- La2Co3RuGe4 (No. 115): r2SCAN volume of the unit cell 176.2 Å³, number of atoms in the cell 10
- Ba4SbTe2Cl (No. 139): LDA cell volume 624.1 Å³, number of atoms in the cell 16
- HgS (P63/mmc): LDA cell volume V 95.76 Å³, number of formula units Z 2
- RbCl (rubidium chloride) (No. 194): PET-MAD-S 1.6 (machine-learned potential) unit cell volume (4 atoms) 178.3 Å³
- CoNi14Cu (No. 38): r2SCAN unit cell volume 339.5 Å³, number of formula units Z 2, volume per atom 10.61 Å³
- SrZrAg2Zn2 (No. 164): r2SCAN+SOC unit cell volume (6 atoms) 131.9 Å³, volume per atom 21.99 Å³
- W2IrNi (No. 123): r2SCAN unit-cell volume 56.40 Å³, number of atoms in the cell 4
- Ag2Al7 (No. 162): PBEsol unit cell volume (Z = 1) 146.4 Å³
- B6N2P2SbAs (P1): HSE06 unit cell volume 141.8 Å³, number of atoms in the cell 12
- Sr2Bi2O2Se3 (C2/m): HSE06 unit cell volume (Z = 2) 446.5 Å³, volume per atom 24.80 Å³
- Sc3TcC4 (Immm): r2SCAN unit cell volume (Z = 2) 186.1 Å³
- CoPdP (No. 129): WC unit cell volume 74.05 Å³, number of formula units Z 2
- RuCu (No. 12): r2SCAN unit-cell volume 1205 Å³, number of atoms in the cell 96
- AgCu2Sn (Amm2): SOGGA unit-cell volume (16 atoms) 243.0 Å³
- Pd6Cu5Al (No. 65): r2SCAN volume of the conventional unit cell (Z = 2) 319.0 Å³
- Nb2AlC (No. 160): r2SCAN cell volume V (hexagonal axes, Z = 3) 174.6 Å³
- Pb2CdO3 (No. 139): r2SCAN unit cell volume (Z = 2) 206.6 Å³
- Li2SiS3 (No. 36): LDA unit-cell volume 447.8 Å³, number of atoms in the cell 24, volume per atom 18.66 Å³
- Mn5Au (P-62m): PBEsol unit cell volume (6 atoms) 68.08 Å³
- NaCl-type barium monotelluride: PET-OMat-S (machine-learned potential) unit cell volume 356.5 Å³, number of atoms in the cell 8, volume per atom 44.56 Å³
- WRu3 (P63/mmc): r2SCAN volume of the conventional unit cell (8 atoms) 112.3 Å³
- Pd5Sn2 (Pnma): r2SCAN volume of the conventional unit cell (28 atoms) 457.8 Å³, volume per atom 16.35 Å³
- ZnSO4 (zinc(II) sulfate) (No. 2): r2SCAN unit cell volume 767.2 Å³, number of atoms in the cell 36, volume per atom 21.31 Å³
- Sn4SiGe3 (No. 156): GFN1-xTB (tight binding) unit cell volume (8 atoms) 224.7 Å³, volume per atom 28.09 Å³